MgCuAu4Al2 (R-3m) by r2SCAN meta-GGA -> electric field gradient Vzz at Mg -0.05 ×10²¹ V/m², η of the EFG at Mg 0.00, Mg NQCC (absolute value) 0.256 MHz, maximum magnesium nuclear quadrupole resonance (NQR) frequency 0.077 MHz, electric field gradient Vzz at Cu -0.26 ×10²¹ V/m², η of the EFG at Cu 0.00